DFT results

r²SCAN with HSE06 band edges predicts that Sm on Ge's site in Be2GeSiP4 (I-4) (in the growth that favours it most) has a defect formation energy with EF halfway between the VBM and CBM of 3.37 eV.